{"compound": "MgCo6Ge6 (magnesium cobalt germanide)", "space_group": "P6/mmm", "method": "DFT (r2SCAN)", "450 nm reflectance [%]": 40, "550 nm reflectance [%]": 46, "633 nm reflectance [%]": 45, "650 nm reflectance [%]": 47}
{"compound": "Li2SrSnSe4 (lithium strontium tin selenide)", "space_group": "I-42m", "method": "r2SCAN+rVV10 shifted to the HSE06 gap", "theoretical offset of the absorption onset above the band gap [eV]": 0.71, "photon energy at which the direct absorption coefficient reaches 10 μm⁻¹ [eV]": 3.53, "coefficient of direct absorption for 589 nm light [per μm]": 0.00, "photovoltaic efficiency limit of a 0.5 μm film from direct optical transitions [%]": 2.4}
{"compound": "intermetallic NbCrCo", "space_group": "Imma", "system": "at 3 GPa", "method": "DFT-PBEsol", "lowest optical phonon frequency at Γ (imaginary shown as negative) [cm^-1]": 123.3}
{"compound": "intermetallic Ho2MgFe3", "space_group": "R-3m", "method": "DFT (r2SCAN)", "compression modulus [GPa]": 71}
{"compound": "ScPSe2S2", "space_group": "P-1", "method": "r2SCAN+rVV10 and r2SCAN", "strongest infrared line wavenumber [cm^-1]": 581, "integrated molar absorption coefficient of the strongest IR band [km/mol]": 344, "summed IR intensity ΣI_IR [km/mol]": 1997, "ωLO,max [cm^-1]": 599}
{"compound": "intermetallic NdNiIn4", "space_group": "Cmcm", "method": "DFT (r2SCAN)", "formation energy [eV/atom]": -0.46}
{"compound": "Fr2PuO4 (francium plutonium oxide)", "space_group": "I4/mmm", "method": "DFT (r2SCAN)", "formation energy [eV/atom]": -2.40}
{"compound": "MoCl3 (molybdenum chloride)", "space_group": "P-31c", "method": "r2SCAN+U+rVV10", "shear modulus [GPa]": 11.3, "E [GPa]": 28.4, "ν": 0.25, "theoretical density [g cm⁻³]": 3.46, "K [GPa]": 18.0, "Ranganathan–Ostoja-Starzewski anisotropy index": 1.6, "measured": "MoCl3 (phase not stated): density 3.74 g/cm³"}